Calculated properties

formula; symmetry; case; theory; density of states within about 0.4 eV of the Fermi energy [states/eV per atom]; electron spin polarization in an energy window around E_F [%]; largest atomic spin magnetic moment [μ_B]
Ni₉Y₂Mg; R3m, #160; -0.75% biaxial strain in the (10-10) plane; HSE06; 0.267; 4.03; 0.677